Computed values

r²SCAN + SOC predicts that n-type carriers in tetragonal lanthanum orthovanadate (space group I4₁/amd, no. 141) has a Seebeck coefficient at 900 K and a carrier concentration of 1e+18 cm⁻³ of -669 μV/K, a Seebeck coefficient at 900 K and a carrier concentration of 1e+19 cm⁻³ of -471 μV/K, a Seebeck coefficient at 900 K and a carrier concentration of 1e+20 cm⁻³ of -276 μV/K and a Seebeck coefficient at 900 K and a carrier concentration of 1e+21 cm⁻³ of -107 μV/K.
r²SCAN + SOC predicts that electrons in IrAsSe (space group Pca21) has a Seebeck coefficient at 900 K and a carrier concentration of 1e+18 cm⁻³ of -625 μV/K, a Seebeck coefficient at 900 K and a carrier concentration of 1e+19 cm⁻³ of -430 μV/K, a Seebeck coefficient at 900 K and a carrier concentration of 1e+20 cm⁻³ of -247 μV/K and a Seebeck coefficient at 900 K and a carrier concentration of 1e+21 cm⁻³ of -140 μV/K.
HSE06 + SOC predicts that holes in the valence band of Cu₂ZnTiS₄ (space group I4̄2m, no. 121) has a Seebeck coefficient at 900 K and a carrier concentration of 1e+18 cm⁻³ of 799 μV/K, a Seebeck coefficient at 900 K and a carrier concentration of 1e+19 cm⁻³ of 602 μV/K, a Seebeck coefficient at 900 K and a carrier concentration of 1e+20 cm⁻³ of 404 μV/K and a Seebeck coefficient at 900 K and a carrier concentration of 1e+21 cm⁻³ of 214 μV/K.
r²SCAN + SOC gives holes in the valence band of Sr₃Ga₃SbSi₂O₁₄ (space group P321, no. 150) (remark: The holes are so heavy that they may hop rather than move in bands, which the calculation assumes) a Seebeck coefficient at 900 K and a carrier concentration of 1e+18 cm⁻³ of 871 μV/K, a Seebeck coefficient at 900 K and a carrier concentration of 1e+19 cm⁻³ of 673 μV/K, a Seebeck coefficient at 900 K and a carrier concentration of 1e+20 cm⁻³ of 474 μV/K and a Seebeck coefficient at 900 K and a carrier concentration of 1e+21 cm⁻³ of 276 μV/K.
r²SCAN + SOC predicts that n-type carriers in RbLuS₂ (space group R3̄m, no. 166) has a Seebeck coefficient at 900 K and a carrier concentration of 1e+18 cm⁻³ of -671 μV/K, a Seebeck coefficient at 900 K and a carrier concentration of 1e+19 cm⁻³ of -473 μV/K, a Seebeck coefficient at 900 K and a carrier concentration of 1e+20 cm⁻³ of -278 μV/K and a Seebeck coefficient at 900 K and a carrier concentration of 1e+21 cm⁻³ of -111 μV/K.
r²SCAN + SOC predicts that holes in the valence band of La₂GeI₂ (space group P3̄m1, no. 164) (remark: The undoped crystal's own electrons and holes change the coefficient by 10 μV/K or more up to 10¹⁹ per cm³ at 600 K and up to 10²⁰ at 900 K, and the second set's often at heavier doping and lower temperature too. Those values, of which some even have their sign reversed, hang on the gap, and on giving electrons and holes the same relaxation time. r2SCAN usually makes a gap too narrow. HSE06 gives these bands a gap of 0.55 eV) has a Seebeck coefficient at 900 K and a carrier concentration of 1e+18 cm⁻³ of -208 μV/K, a Seebeck coefficient at 900 K and a carrier concentration of 1e+19 cm⁻³ of -144 μV/K, a Seebeck coefficient at 900 K and a carrier concentration of 1e+20 cm⁻³ of 280 μV/K and a Seebeck coefficient at 900 K and a carrier concentration of 1e+21 cm⁻³ of 193 μV/K.
HSE06 + SOC gives holes in the valence band of thorium orthogermanate (ThGeO₄) (space group I4₁/a, no. 88) a Seebeck coefficient at 900 K and a carrier concentration of 1e+18 cm⁻³ of 867 μV/K, a Seebeck coefficient at 900 K and a carrier concentration of 1e+19 cm⁻³ of 669 μV/K, a Seebeck coefficient at 900 K and a carrier concentration of 1e+20 cm⁻³ of 470 μV/K and a Seebeck coefficient at 900 K and a carrier concentration of 1e+21 cm⁻³ of 273 μV/K.
r²SCAN + SOC predicts that n-type carriers in Cu₂HgSnTeSe₃ (space group Cm, no. 8) (remark: The undoped crystal's own electrons and holes change the coefficient by 10 μV/K or more up to 10¹⁹ per cm³ at 300 K, up to 10¹⁹ at 600 K and up to 10²⁰ at 900 K, and the second set's often at heavier doping and lower temperature too. Those values hang on the overlap, and on giving electrons and holes the same relaxation time. r2SCAN can close a real gap) has a Seebeck coefficient at 900 K and a carrier concentration of 1e+18 cm⁻³ of -46 μV/K, a Seebeck coefficient at 900 K and a carrier concentration of 1e+19 cm⁻³ of -55 μV/K and a Seebeck coefficient at 900 K and a carrier concentration of 1e+20 cm⁻³ of -99 μV/K.
HSE06 + SOC predicts that electrons in Li3BO3 (space group P21/c) has a Seebeck coefficient at 900 K and a carrier concentration of 1e+18 cm⁻³ of -597 μV/K, a Seebeck coefficient at 900 K and a carrier concentration of 1e+19 cm⁻³ of -400 μV/K, a Seebeck coefficient at 900 K and a carrier concentration of 1e+20 cm⁻³ of -210 μV/K and a Seebeck coefficient at 900 K and a carrier concentration of 1e+21 cm⁻³ of -61 μV/K.
r²SCAN + SOC predicts that electrons in MgAs2O6 (space group P-31m) has a Seebeck coefficient at 900 K and a carrier concentration of 1e+18 cm⁻³ of -519 μV/K, a Seebeck coefficient at 900 K and a carrier concentration of 1e+19 cm⁻³ of -323 μV/K and a Seebeck coefficient at 900 K and a carrier concentration of 1e+20 cm⁻³ of -145 μV/K.
r²SCAN + SOC predicts that holes in the valence band of strontium zirconium selenide (SrZrSe₃) (space group Pnma, no. 62) (remark: The undoped crystal's own electrons and holes change the coefficient by 10 μV/K or more up to 10¹⁸ per cm³ at 600 K and up to 10¹⁹ at 900 K, and the second set's often at heavier doping and lower temperature too. Those values hang on the gap, and on giving electrons and holes the same relaxation time. r2SCAN usually makes a gap too narrow. HSE06 gives these bands a gap of 0.69 eV) has a Seebeck coefficient at 900 K and a carrier concentration of 1e+18 cm⁻³ of 33 μV/K, a Seebeck coefficient at 900 K and a carrier concentration of 1e+19 cm⁻³ of 195 μV/K, a Seebeck coefficient at 900 K and a carrier concentration of 1e+20 cm⁻³ of 189 μV/K and a Seebeck coefficient at 900 K and a carrier concentration of 1e+21 cm⁻³ of 70 μV/K.
r²SCAN + SOC predicts that holes in the valence band of zinc indium telluride (ZnIn₂Te₄) (space group P4̄2m, no. 111) (remark: The undoped crystal's own electrons and holes change the coefficient by 10 μV/K or more up to 10¹⁸ per cm³ at 900 K, and the second set's often at heavier doping and lower temperature too. Those values hang on the gap, and on giving electrons and holes the same relaxation time. r2SCAN usually makes a gap too narrow. HSE06 gives these bands a gap of 1.23 eV) has a Seebeck coefficient at 900 K and a carrier concentration of 1e+18 cm⁻³ of 554 μV/K, a Seebeck coefficient at 900 K and a carrier concentration of 1e+19 cm⁻³ of 442 μV/K, a Seebeck coefficient at 900 K and a carrier concentration of 1e+20 cm⁻³ of 261 μV/K and a Seebeck coefficient at 900 K and a carrier concentration of 1e+21 cm⁻³ of 118 μV/K.
r²SCAN + SOC predicts that electrons in Sr(ClO4)2·4H2O (space group P-1) has a Seebeck coefficient at 900 K and a carrier concentration of 1e+18 cm⁻³ of -565 μV/K, a Seebeck coefficient at 900 K and a carrier concentration of 1e+19 cm⁻³ of -368 μV/K and a Seebeck coefficient at 900 K and a carrier concentration of 1e+20 cm⁻³ of -182 μV/K.
r²SCAN + SOC gives holes in the valence band of γ-tellurium(IV) oxide a Seebeck coefficient at 900 K and a carrier concentration of 1e+18 cm⁻³ of 803 μV/K, a Seebeck coefficient at 900 K and a carrier concentration of 1e+19 cm⁻³ of 604 μV/K, a Seebeck coefficient at 900 K and a carrier concentration of 1e+20 cm⁻³ of 406 μV/K and a Seebeck coefficient at 900 K and a carrier concentration of 1e+21 cm⁻³ of 208 μV/K.
HSE06 gives holes in the valence band of SmAuSn (space group P6₃mc, no. 186) a Seebeck coefficient at 900 K and a carrier concentration of 1e+18 cm⁻³ of -15 μV/K, a Seebeck coefficient at 900 K and a carrier concentration of 1e+19 cm⁻³ of -14 μV/K, a Seebeck coefficient at 900 K and a carrier concentration of 1e+20 cm⁻³ of -5 μV/K and a Seebeck coefficient at 900 K and a carrier concentration of 1e+21 cm⁻³ of 24 μV/K.
r²SCAN + SOC predicts that n-type carriers in Sc₃VO₇ (space group C222₁, no. 20) has a Seebeck coefficient at 900 K and a carrier concentration of 1e+18 cm⁻³ of -780 μV/K, a Seebeck coefficient at 900 K and a carrier concentration of 1e+19 cm⁻³ of -582 μV/K, a Seebeck coefficient at 900 K and a carrier concentration of 1e+20 cm⁻³ of -384 μV/K and a Seebeck coefficient at 900 K and a carrier concentration of 1e+21 cm⁻³ of -194 μV/K.
r²SCAN + SOC predicts that holes in the valence band of T2-MgAl₂C₂ has a Seebeck coefficient at 900 K and a carrier concentration of 1e+18 cm⁻³ of 712 μV/K, a Seebeck coefficient at 900 K and a carrier concentration of 1e+19 cm⁻³ of 514 μV/K, a Seebeck coefficient at 900 K and a carrier concentration of 1e+20 cm⁻³ of 317 μV/K and a Seebeck coefficient at 900 K and a carrier concentration of 1e+21 cm⁻³ of 134 μV/K.
r²SCAN + SOC predicts that holes in the valence band of Ag₂GeSeS₂ (space group Cmc2₁, no. 36) (remark: The undoped crystal's own electrons and holes change the coefficient by 10 μV/K or more up to 10¹⁹ per cm³ at 900 K, and the second set's often at heavier doping and lower temperature too. Those values hang on the gap, and on giving electrons and holes the same relaxation time. r2SCAN usually makes a gap too narrow. HSE06 gives these bands a gap of 1.45 eV) has a Seebeck coefficient at 900 K and a carrier concentration of 1e+18 cm⁻³ of 60 μV/K, a Seebeck coefficient at 900 K and a carrier concentration of 1e+19 cm⁻³ of 520 μV/K, a Seebeck coefficient at 900 K and a carrier concentration of 1e+20 cm⁻³ of 342 μV/K and a Seebeck coefficient at 900 K and a carrier concentration of 1e+21 cm⁻³ of 160 μV/K.
r²SCAN + SOC gives n-type carriers in ScCu₄In (space group F4̄3m, no. 216) (remark: The undoped crystal's own electrons and holes change the coefficient by 10 μV/K or more up to 10²⁰ per cm³ at 300 K, up to 10²⁰ at 600 K and up to 10²⁰ at 900 K, and the second set's often at heavier doping and lower temperature too. Those values, of which some even have their sign reversed, hang on the overlap, and on giving electrons and holes the same relaxation time. r2SCAN can close a real gap. HSE06 gives these bands no gap) a Seebeck coefficient at 900 K and a carrier concentration of 1e+18 cm⁻³ of 20 μV/K, a Seebeck coefficient at 900 K and a carrier concentration of 1e+19 cm⁻³ of 18 μV/K, a Seebeck coefficient at 900 K and a carrier concentration of 1e+20 cm⁻³ of 5 μV/K and a Seebeck coefficient at 900 K and a carrier concentration of 1e+21 cm⁻³ of -64 μV/K.
HSE06 + SOC gives n-type carriers in In₂Te₂Se (space group I4₁md, no. 109) a Seebeck coefficient at 900 K and a carrier concentration of 1e+18 cm⁻³ of -656 μV/K, a Seebeck coefficient at 900 K and a carrier concentration of 1e+19 cm⁻³ of -459 μV/K, a Seebeck coefficient at 900 K and a carrier concentration of 1e+20 cm⁻³ of -270 μV/K and a Seebeck coefficient at 900 K and a carrier concentration of 1e+21 cm⁻³ of -107 μV/K.
HSE06 + SOC gives holes in MoO3 (space group R3c) a Seebeck coefficient at 900 K and a carrier concentration of 1e+18 cm⁻³ of 881 μV/K, a Seebeck coefficient at 900 K and a carrier concentration of 1e+19 cm⁻³ of 683 μV/K, a Seebeck coefficient at 900 K and a carrier concentration of 1e+20 cm⁻³ of 485 μV/K and a Seebeck coefficient at 900 K and a carrier concentration of 1e+21 cm⁻³ of 286 μV/K.
HSE06 + SOC predicts that holes in the valence band of strontium metavanadate (SrV₂O₆) (space group C222, no. 21) (remark: The holes are so heavy that they may hop rather than move in bands, which the calculation assumes) has a Seebeck coefficient at 900 K and a carrier concentration of 1e+18 cm⁻³ of 824 μV/K, a Seebeck coefficient at 900 K and a carrier concentration of 1e+19 cm⁻³ of 626 μV/K, a Seebeck coefficient at 900 K and a carrier concentration of 1e+20 cm⁻³ of 428 μV/K and a Seebeck coefficient at 900 K and a carrier concentration of 1e+21 cm⁻³ of 232 μV/K.
r²SCAN + SOC gives n-type carriers in BaLaAgO₃ (space group P2₁/m, no. 11) a Seebeck coefficient at 900 K and a carrier concentration of 1e+18 cm⁻³ of -716 μV/K, a Seebeck coefficient at 900 K and a carrier concentration of 1e+19 cm⁻³ of -518 μV/K, a Seebeck coefficient at 900 K and a carrier concentration of 1e+20 cm⁻³ of -325 μV/K and a Seebeck coefficient at 900 K and a carrier concentration of 1e+21 cm⁻³ of -152 μV/K.
HSE06 + SOC predicts that n-type carriers in LN-type zinc tin trioxide has a Seebeck coefficient at 900 K and a carrier concentration of 1e+18 cm⁻³ of -454 μV/K, a Seebeck coefficient at 900 K and a carrier concentration of 1e+19 cm⁻³ of -260 μV/K and a Seebeck coefficient at 900 K and a carrier concentration of 1e+20 cm⁻³ of -99 μV/K.
HSE06 + SOC predicts that n-type carriers in ordered Mg₀.₅Cd₀.₅SiAs₂ (space group I4̄, no. 82) has a Seebeck coefficient at 900 K and a carrier concentration of 1e+18 cm⁻³ of -591 μV/K, a Seebeck coefficient at 900 K and a carrier concentration of 1e+19 cm⁻³ of -396 μV/K, a Seebeck coefficient at 900 K and a carrier concentration of 1e+20 cm⁻³ of -230 μV/K and a Seebeck coefficient at 900 K and a carrier concentration of 1e+21 cm⁻³ of -112 μV/K.
r²SCAN + SOC predicts that holes in the valence band of defect chalcopyrite zinc gallium sulfide (space group I4̄, no. 82) has a Seebeck coefficient at 900 K and a carrier concentration of 1e+18 cm⁻³ of 794 μV/K, a Seebeck coefficient at 900 K and a carrier concentration of 1e+19 cm⁻³ of 595 μV/K, a Seebeck coefficient at 900 K and a carrier concentration of 1e+20 cm⁻³ of 398 μV/K and a Seebeck coefficient at 900 K and a carrier concentration of 1e+21 cm⁻³ of 206 μV/K.
r²SCAN + SOC predicts that n-type carriers in β-ditin pyrophosphate has a Seebeck coefficient at 900 K and a carrier concentration of 1e+18 cm⁻³ of -612 μV/K, a Seebeck coefficient at 900 K and a carrier concentration of 1e+19 cm⁻³ of -414 μV/K, a Seebeck coefficient at 900 K and a carrier concentration of 1e+20 cm⁻³ of -219 μV/K and a Seebeck coefficient at 900 K and a carrier concentration of 1e+21 cm⁻³ of -49 μV/K.
HSE06 + SOC gives n-type carriers in safflorite (cobalt diarsenide) (space group Pnnm, no. 58) a Seebeck coefficient at 900 K and a carrier concentration of 1e+18 cm⁻³ of -4 μV/K, a Seebeck coefficient at 900 K and a carrier concentration of 1e+19 cm⁻³ of -4 μV/K, a Seebeck coefficient at 900 K and a carrier concentration of 1e+20 cm⁻³ of -5 μV/K and a Seebeck coefficient at 900 K and a carrier concentration of 1e+21 cm⁻³ of -8 μV/K.
HSE06 + SOC gives n-type carriers in SrLaAlS₄ (space group P2₁/m, no. 11) a Seebeck coefficient at 900 K and a carrier concentration of 1e+18 cm⁻³ of -570 μV/K, a Seebeck coefficient at 900 K and a carrier concentration of 1e+19 cm⁻³ of -373 μV/K and a Seebeck coefficient at 900 K and a carrier concentration of 1e+20 cm⁻³ of -186 μV/K.
HSE06 + SOC predicts that holes in the valence band of Hg₂GeSe₄ (space group I4̄, no. 82) has a Seebeck coefficient at 900 K and a carrier concentration of 1e+18 cm⁻³ of 683 μV/K, a Seebeck coefficient at 900 K and a carrier concentration of 1e+19 cm⁻³ of 490 μV/K, a Seebeck coefficient at 900 K and a carrier concentration of 1e+20 cm⁻³ of 300 μV/K and a Seebeck coefficient at 900 K and a carrier concentration of 1e+21 cm⁻³ of 147 μV/K.
HSE06 + SOC predicts that electrons in MgHgS2 (space group R3m) has a Seebeck coefficient at 900 K and a carrier concentration of 1e+18 cm⁻³ of -412 μV/K, a Seebeck coefficient at 900 K and a carrier concentration of 1e+19 cm⁻³ of -222 μV/K and a Seebeck coefficient at 900 K and a carrier concentration of 1e+20 cm⁻³ of -80 μV/K.
HSE06 + SOC gives holes in the valence band of La₆Al₂GeS₁₄ (space group P3, no. 143) a Seebeck coefficient at 900 K and a carrier concentration of 1e+18 cm⁻³ of 673 μV/K, a Seebeck coefficient at 900 K and a carrier concentration of 1e+19 cm⁻³ of 475 μV/K, a Seebeck coefficient at 900 K and a carrier concentration of 1e+20 cm⁻³ of 282 μV/K and a Seebeck coefficient at 900 K and a carrier concentration of 1e+21 cm⁻³ of 115 μV/K.